Simulation summary

PdMgF6 (R-3); G0W0+BSE; energy of the first bright exciton: 4.131 eV
Zn<sub>0.6</sub>Sn<sub>0.4</sub>O<sub>1.4</sub> glass; r²SCAN with HSE06's shift (remark: a learned potential made the glass); refractive index at 633 nm: 2.099
CaZnO2 (P-4m2); PBEsol; minimum optical phonon frequency ω<sub>min</sub> at the Γ point (imaginary modes negative): 185.8 1/cm; mean electronic dielectric constant ε<sub>∞</sub>: 4.589; long-wavelength index of refraction (isotropic average): 2.142
olivine GeMg<sub>2</sub>O<sub>4</sub>; r²SCAN; max. phonon frequency: 869 1/cm; highest long-wavelength LO phonon frequency ω<sub>LO</sub>: 869 1/cm; average phonon wavenumber: 408 1/cm; Debye temperature from the mean phonon frequency: 782 K; largest frequency gap in the phonon band structure: 82 1/cm; ZPE: 75.8 meV/atom
Ba<sub>4</sub>SSe<sub>2</sub>Te (Imma); r²SCAN+rVV10 and r²SCAN; strongest IR peak position: 99 1/cm; intensity of the strongest IR band: 211 km/mol; total infrared absorption intensity: 1814 km/mol; highest polar longitudinal optical phonon frequency: 197 1/cm
F<sub>6</sub>LiNb (R-3); r²SCAN; shear modulus of elasticity: 18.6 GPa; elastic modulus (E): 37.2 GPa; ν: 0.00; crystallographic density D<sub>x</sub>: 3.34 g/cm^3; incompressibility K: 9.5 GPa; universal elastic anisotropy (A<sub>U</sub>): 1.9
BaS<sub>4</sub>Sr<sub>3</sub> (P4/mmm), at 600 K; r²SCAN+rVV10; phonon frequency below which 50% of the heat is carried: 49 1/cm; phonon frequency below which 90% of the heat is carried: 117 1/cm
In<sub>2</sub>S<sub>3</sub> (Pbam); r²SCAN+rVV10; hole mass along the a-axis: 0.60 m0; b-axis hole effective mass: 1.6 m0; c-axis hole mass m<sub>h</sub>,c: 1.9 m0
B<sub>2</sub>LuRu<sub>2</sub> (I4/mmm); SevenNet-l3i5 (machine-learned potential) (remark: doubtful: this method may have relaxed the cell to another structure than the given one); C44: 94.06 GPa
Ga<sub>4</sub>In<sub>2</sub>La<sub>3</sub> (C2/m); r²SCAN; volume per atom: 25.9 Å3/atom
BaZnTe2O7 (Ama2), at 300 K; r²SCAN; phonon frequency below which 50% of the heat is carried: 54 1/cm; phonon frequency below which 90% of the heat is carried: 212 1/cm
BBaF<sub>10</sub>V (Pnma); r²SCAN; density of states effective mass for electrons: 23 m0; effective DOS N<sub>c</sub> (T = 300 K): 2.7e+21 cm⁻³; splitting between the lowest and second-lowest conduction bands: 0.00 eV; density-of-states mass m<sub>d</sub>* for holes: 21 m0; effective density of states for holes at T = 300 K: 2.5e+21 cm⁻³; energy spacing of the two uppermost valence bands: 0.00 eV
K<sub>2</sub>NpSe<sub>6</sub>Y<sub>2</sub> (C2/m); r²SCAN+rVV10; unsigned on-site spin magnetic moment (Np, w/ SOC): 2.89 μ_B
In<sub>0.7</sub>Sn<sub>0.25</sub>Ge<sub>0.05</sub>O<sub>1.65</sub> glass; r²SCAN+rVV10 (remark: a learned potential made the glass); dens.: 6.635 g/cm^3; elastic modulus (E): 111 GPa; average cation CN: 5.59; average bond length: 2.113 Å; formation energy relative to the pure elements: -1.78 eV per atom
Ca2CrNbO6 (Fm-3m); r²SCAN+U; minimum chromium–oxygen bond distance d<sub>min</sub>: 1.93 Å; minimum niobium–oxygen bond distance d<sub>min</sub>: 1.96 Å; minimum calcium–oxygen bond distance d<sub>min</sub>: 2.75 Å
Br<sub>4</sub>P<sub>2</sub> (P-1); r²SCAN+rVV10 shifted to the HSE06 gap; n<sub>∞</sub>: 2.08; electronic dielectric constant: 4.31; refractive index at 589 nm: 2.16; optical anisotropy Δn in the long-wavelength limit: 0.338; birefringence at 589 nm: 0.379; V<sub>d</sub>: 16
AuBa<sub>3</sub>Ni (C2/m); r²SCAN+rVV10; volume per atom: 39.3 Å3/atom
AtC<sub>2</sub>Cs<sub>3</sub>F<sub>3</sub>O<sub>6</sub>Pb<sub>2</sub>Tl (P-6m2); r²SCAN; crystallographic density D<sub>x</sub>: 5.80 g/cm^3; energy above the lowest-energy combination of other phases: 23 meV/atom
AlHSiSr (P3m1); r²SCAN; phonon contribution to the Helmholtz free energy (T = 50 K): 77 meV/atom; phonon contribution to the Helmholtz free energy (T = 100 K): 75 meV/atom; phonon contribution to the Helmholtz free energy (T = 200 K): 63 meV/atom; phonon contribution to the Helmholtz free energy (T = 298 K): 44 meV/atom; phonon contribution to the Helmholtz free energy (T = 600 K): -50 meV/atom; phonon contribution to the Helmholtz free energy (T = 1000 K): -227 meV/atom
Al<sub>2</sub>PtRu (P4/mmm); LAK; volume per atom: 13.9 Å3/atom
CFLa<sub>2</sub> (R3m); r²SCAN; minimum lanthanum–carbon bond distance d<sub>min</sub>: 2.59 Å; minimum lanthanum–fluorine bond distance d<sub>min</sub>: 2.81 Å
Pnma GdScO<sub>3</sub>(110) on a R-3 CaPdF<sub>6</sub>(01-12) substrate; r²SCAN+rVV10; work of interfacial separation: 1.01 J m⁻²; minimum atom–atom distance between film and substrate: 2.14 Å; interface dipole Δ: -1.07 eV
(311)-oriented LaSeTeTl surface (F-43m); r²SCAN; surface energy γ: 0.39 J m⁻²
Y2Ag3 (Fdd2); r²SCAN; EFG tensor eigenvalue V<sub>zz</sub> for Y: -2.93 ×10²¹ V/m²; yttrium electric field gradient (EFG) asymmetry parameter: 0.32